DFT results

Within r²SCAN+rVV10 with HSE06 band edges, P63/mmc MoS2(0001) on I41/a SrMoO4(001), fit 2 is found to have a VBM of the film relative to the substrate of 2.46 eV and a CBM of the film relative to the substrate of -1.27 eV.
Within r²SCAN+rVV10 with HSE06 band edges, the BN (0001) (P6_3/mmc)/CaF2 (111) (Fm-3m) heterointerface is found to have a VBM of the film relative to the substrate of 2.73 eV and a CBM of the film relative to the substrate of -1.24 eV.
Within r²SCAN+rVV10 with HSE06 band edges, R-3 ZnTiO3(0001) on R-3m Bi2Te3(0001) is found to have a VBM of the film relative to the substrate of -1.40 eV and a CBM of the film relative to the substrate of 3.10 eV.
the K2SiF6 (111) (Fm-3m)/4H SiC (11-20) heterointerface was studied in r²SCAN+rVV10 with HSE06 band edges, where its VBM of the film relative to the substrate equals -6.00 eV and its CBM of the film relative to the substrate equals 1.06 eV.
Within r²SCAN+rVV10 with HSE06 band edges, P4/nmm SnO(001) on Cm AlGa3N4(010) [wurtzite (11-20)] is found to have a VBM of the film relative to the substrate of 1.24 eV and a CBM of the film relative to the substrate of -2.25 eV.
Within r²SCAN+rVV10 with HSE06 band edges, the GaP (100) (F-43m)/CaGeN2 (001) (I-42d) heterointerface is found to have a VBM of the film relative to the substrate of 1.13 eV and a CBM of the film relative to the substrate of -0.669 eV.
Within r²SCAN+rVV10 with HSE06 band edges, the MgV2O6 (001) (C2/m)/WSe2 (0001) (P6_3/mmc) heterointerface is found to have a VBM of the film relative to the substrate of -2.99 eV and a CBM of the film relative to the substrate of -0.426 eV.
Within r²SCAN+rVV10 with HSE06 band edges, the BN (0001) (P6_3/mmc)/Y2Si2O7 (110) (C2/m) heterointerface is found to have a VBM of the film relative to the substrate of 0.29 eV and a CBM of the film relative to the substrate of -0.81 eV.